cubic F6 Fr2 K1 Sc1 in #225 / r2SCAN / energy above the convex hull 0.0 meV/atom / density 5.38 g/cm^3 / formation enthalpy with spin-orbit coupling -3.561 eV atom⁻¹
orthorhombic Ba1 F3 H1 Mg1 in #63 / r2SCAN / energy above the convex hull 23 meV/atom / atomization energy per atom 4.57 eV atom⁻¹ / density 4.30 g/cm^3
rhombohedral Li1 Np3 O12 Tl2 in #166 / r2SCAN / energy above the convex hull 87 meV/atom / atomization energy per atom 5.26 eV atom⁻¹ / density 7.19 g/cm^3 / formation enthalpy with spin-orbit coupling -2.348 eV atom⁻¹
orthorhombic Hf2 O13 Pb4 Sb2 in #44 / r2SCAN / energy above the convex hull 0.0 meV/atom / atomization energy per atom 5.30 eV atom⁻¹ / density 8.98 g/cm^3 / formation enthalpy with spin-orbit coupling -2.091 eV atom⁻¹
Pr6Ti2O6S7 in P21/m / r2SCAN (remark: 4f levels left out) / energy above the convex hull 2 meV/atom / density 5.34 g/cm^3
Si clathrate IV / r2SCAN / energy above the convex hull 111 meV/atom / atomization energy per atom 4.56 eV atom⁻¹ / density 2.01 g/cm^3; vs expt.: Si (diamond type, Fd-3m): density 2.33 g/cm³; Si (diamond, Fd-3m): cohesive energy 4.64 eV per atom (0 K)
Tl2TmF5 in Immm / r2SCAN (remark: 4f levels left out) / energy above the convex hull 41 meV/atom / density 7.04 g/cm^3 / formation enthalpy with spin-orbit coupling -3.150 eV atom⁻¹
triclinic C20H16N4O16Pr2 in #2 / r2SCAN+rVV10 (remark: 4f levels left out) / energy above the convex hull 137 meV/atom / density 2.45 g/cm^3
FrTl4F5 in C2/m / r2SCAN / energy above the convex hull 53 meV/atom / density 8.13 g/cm^3 / formation enthalpy with spin-orbit coupling -1.936 eV atom⁻¹
monoclinic Ca2 Ir1 K2 O6 in #12 / r2SCAN / energy above the convex hull 7 meV/atom / atomization energy per atom 4.72 eV atom⁻¹ / density 4.24 g/cm^3 / formation enthalpy with spin-orbit coupling -2.000 eV atom⁻¹
tetragonal Ba2 Hf1 O6 V1 in #139 / r2SCAN+U / energy above the convex hull 45 meV/atom / density 7.44 g/cm^3 / formation enthalpy with spin-orbit coupling -3.303 eV atom⁻¹
LiSr3Be3(BO3)3F4 in R3m / r2SCAN / energy above the convex hull 50 meV/atom / atomization energy per atom 6.05 eV atom⁻¹ / density 3.48 g/cm^3
KNa2CuF6 in P21/c / r2SCAN / energy above the convex hull 46 meV/atom / atomization energy per atom 3.74 eV atom⁻¹ / density 3.18 g/cm^3
monoclinic Cl6 V2 Zn1 in #12 / r2SCAN+U+rVV10 / energy above the convex hull 4 meV/atom / density 3.28 g/cm^3
monoclinic Gd4 O4 Se4 Ti1 in #12 / r2SCAN / energy above the convex hull 0.0 meV/atom / atomization energy per atom 6.14 eV atom⁻¹ / density 6.85 g/cm^3
orthorhombic F6 Fe1 Fr1 V1 in #74 / r2SCAN+U / energy above the convex hull 0.0 meV/atom / density 5.01 g/cm^3 / formation enthalpy with spin-orbit coupling -3.002 eV atom⁻¹
monoclinic F5 Li1 Ru1 in #15 / r2SCAN / energy above the convex hull 22 meV/atom / atomization energy per atom 4.08 eV atom⁻¹ / density 3.77 g/cm^3
monoclinic K6 Mg2 O5 in #12 / r2SCAN / energy above the convex hull 86 meV/atom / atomization energy per atom 3.40 eV atom⁻¹ / density 2.30 g/cm^3
tetragonal Bi1 Cl12 Fr4 Sb1 in #123 / r2SCAN+rVV10 / energy above the convex hull 0.0 meV/atom / density 4.72 g/cm^3 / formation enthalpy with spin-orbit coupling -1.679 eV atom⁻¹
orthorhombic Cl8 In2 Pa1 Sr1 in #47 / r2SCAN+rVV10 / energy above the convex hull 53 meV/atom / atomization energy per atom 4.02 eV atom⁻¹ / density 3.98 g/cm^3 / formation enthalpy with spin-orbit coupling -1.962 eV atom⁻¹
orthorhombic O3 W1 in #57 / r2SCAN / energy above the convex hull 0.0 meV/atom / atomization energy per atom 6.43 eV atom⁻¹ / density 6.90 g/cm^3 / formation enthalpy with spin-orbit coupling -2.294 eV atom⁻¹; vs expt.: O3 W1 (P21/c): cohesive energy 2439.8 kJ/mol, or 6.3217 eV per atom (enthalpy of atomisation at 298.15 K), density 7.16 g/cm³; O3 W1 (yellow, P21/c): formation enthalpy -840 kJ/mol (298 K)
trigonal C1 I2 Lu2 in #164 / r2SCAN+rVV10 / energy above the convex hull 0.0 meV/atom / atomization energy per atom 5.13 eV atom⁻¹ / density 8.11 g/cm^3 / formation enthalpy with spin-orbit coupling -1.159 eV atom⁻¹
monoclinic In1 O6 Rb3 Y2 in #12 / r2SCAN / energy above the convex hull 26 meV/atom / atomization energy per atom 5.02 eV atom⁻¹ / density 5.38 g/cm^3
tetragonal Br4 Fe1 Ra1 in #98 / r2SCAN+U+rVV10 / energy above the convex hull 91 meV/atom / density 4.25 g/cm^3 / formation enthalpy with spin-orbit coupling -1.578 eV atom⁻¹
monoclinic Cs1 K1 O7 Rb2 V2 in #12 / r2SCAN / energy above the convex hull 26 meV/atom / atomization energy per atom 4.93 eV atom⁻¹ / density 3.63 g/cm^3
Cu2CdGeTeSe3 in Cm / r2SCAN+rVV10 / energy above the convex hull 17 meV/atom / atomization energy per atom 3.37 eV atom⁻¹ / density 5.84 g/cm^3 / formation enthalpy with spin-orbit coupling -0.337 eV atom⁻¹
Ba2ThMg2Bi4 in C2/m / r2SCAN+rVV10 / energy above the convex hull 13 meV/atom / atomization energy per atom 3.63 eV atom⁻¹ / density 7.33 g/cm^3 / formation enthalpy with spin-orbit coupling -0.877 eV atom⁻¹
K5H4Br in R-3m / r2SCAN+rVV10 / energy above the convex hull 19 meV/atom / atomization energy per atom 2.17 eV atom⁻¹ / density 1.86 g/cm^3
C4H5N3S in P21/c / r2SCAN+rVV10 / energy above the convex hull 316 meV/atom / atomization energy per atom 4.51 eV atom⁻¹ / density 1.53 g/cm^3
orthorhombic Br1 Gd1 O3 Te1 in #62 / r2SCAN / energy above the convex hull 0.0 meV/atom / atomization energy per atom 4.89 eV atom⁻¹ / density 5.45 g/cm^3 / formation enthalpy with spin-orbit coupling -2.188 eV atom⁻¹
RbNaFe2I8 in P-3 / r2SCAN+U+rVV10 / energy above the convex hull 61 meV/atom / density 4.23 g/cm^3 / formation enthalpy with spin-orbit coupling -0.691 eV atom⁻¹
monoclinic As2 O12 S3 in #14 / r2SCAN+rVV10 / energy above the convex hull 0.0 meV/atom / atomization energy per atom 4.20 eV atom⁻¹ / density 3.14 g/cm^3